Simulation summary

Crystal; Space group; Method; Absorption cross section per unit volume of a small sphere in water from 400 to 700 nm [μm²/μm³]; Absorption cross section per unit volume of a small sphere in water from 700 to 1350 nm [μm²/μm³]
cerium iron germanide (CeFeGe3); I4mm; r2SCAN meta-GGA; 12; 4.4